Simulation summary

HSE06 gives Pt1 Zn2 (#164) a lowest Γ-point phonon frequency excluding acoustic modes (imaginary reported as negative) of 85.01 1/cm. r2SCAN+rVV10 with HSE06 band edges gives the As_Se defect in Se2 Te1 (#166) (in the growth regime where the defect forms most readily) a defect formation energy at the valence band maximum (q = +3) of 0.44 eV, a defect formation energy at the valence band maximum (q = +2) of 0.64 eV and a defect formation energy at the valence band maximum (q = -1) of 1.29 eV. r2SCAN predicts that the (0001) surface of Al2 Mn1 Ni3 (#164) (terminated by half a plane of Ni, with Al beneath) has an azimuthally averaged tensile surface stress of 1.4 N/m. PBE0 gives Zn on Al's site next to interstitial Cu in α-Al2O3 (R-3c) (remark: the host may rearrange around Zn_Al–Cu_i(-2); Zn_Al–Cu_i can rearrange into a lower defect) a transition level (0/2-) above Ev of 7.92 eV. r2SCAN gives Al1 Pd6 Sn1 (#123) a small-sphere absorption in water over the 400–700 nm range of 13 μm²/μm³ and a small-sphere absorption in water over the 700–1350 nm range of 3.6 μm²/μm³. r2SCAN predicts that Nb3 Ru3 Ta2 (#160) has a R(450 nm) of 62 %, a R(550 nm) of 63 %, a R(633 nm) of 63 % and a R(650 nm) of 63 %. r2SCAN predicts that ScHf3N (Pmn21) has an imaginary part of the interband dielectric function at 3 eV of 11 and an imaginary part of the interband dielectric function at 5 eV of 6.4. r2SCAN gives inverse perovskite Eu3PbO a magnetic moment of 4.20 Bohr magnetons per atom. r2SCAN gives Co1 Fe1 Ga1 Mn1 (#47) a width of the hyperbolic frequency range of 0.00 eV and a mean ε2 over 800–2500 nm (interband only, no Drude term) of 43. r2SCAN gives B2 Ni2 Ta1 (#139) a R(450 nm) of 47 %, a R(550 nm) of 54 %, a R(633 nm) of 56 % and a R(650 nm) of 56 %. r2SCAN predicts that HfNiSi (F-43m) has a one-dimensional rms displacement of Hf atoms at 298 K of 0.058 Å, a one-dimensional rms displacement of Ni atoms at 298 K of 0.063 Å and a one-dimensional rms displacement of Si atoms at 298 K of 0.065 Å. rVV10 gives Pb7SnTe8 (P4/mmm) a calculated smallest direct gap of 0.375 eV. r2SCAN predicts that Ca2NiN2 (I4/mmm) has a constant-volume specific heat capacity at 298 K of 0.612 J/(g K). PBEsol gives Ge1 Hf3 Si1 Ta1 (#39) a N(E) within ~0.4 eV of EF of 0.410 states/eV per atom and an energy per atom referenced to the C2 atomic arrangement of -2.305 meV atom⁻¹. r2SCAN gives Nb4CrRu3 (P4/mmm) a dNN(Nb–Cr) of 2.66 Å and a dNN(Nb–Ru) of 2.73 Å. r2SCAN predicts that Ga5 Pd1 U1 (#123) (remark: metallic, and in good metals electrons carry most of the heat) has a ratio of bulk to shear moduli (K/G) of 1.64, a vl of 4.47 km/s, a speed of sound (transverse waves) of 2.59 km/s, an average elastic wave velocity vm of 2.88 km/s, a characteristic Debye temperature Θ of 324 K and a minimum lattice thermal conductivity κ_min of 0.77 W/mK. r2SCAN+SOC gives RhNiCu3Al5 (P4mm) (-2% biaxial strain in the (100) plane) a N(E) within ~0.2 eV of EF of 0.265 states/eV per atom. r2SCAN+rVV10 gives Cu1 Pb1 Rb1 S2 (#13) an E_hull of 54 meV atom⁻¹, a cohesion energy of 3.57 eV/atom, a density ρ of 4.89 g/cc and a DFT+SOC formation energy of -0.690 eV/atom. r2SCAN gives Ba2 O4 Po1 (#139) an in-plane (ab) electron effective mass of 0.11 m0 and a me*[001] of 0.57 m0. r2SCANh predicts that Au1 Po1 Rb1 (#194) has a magnetic moment of 0.00 Bohr magnetons per atom. r2SCAN predicts that Rh5 Sc3 Si2 (#127) has a compression modulus of 170 GPa. r2SCAN+rVV10 gives Br8 Ge3 Sn1 (#166) an average volume per atom of 30.5 Å^3/atom. r2SCAN+U predicts that Sr3Mo2O7 (Immm) has a magnetic moment of 0.00 Bohr magnetons per atom. r2SCAN+U predicts that Mn2FeWO6 (P1) (at 300 K) has a 100 × F_cubic/F_harmonic at classical thermal displacements of 18, a percentage share of four-phonon interactions in the scattering of heat-conducting phonons of 8 and a Wigner coherence term as a percentage of total κL of 14.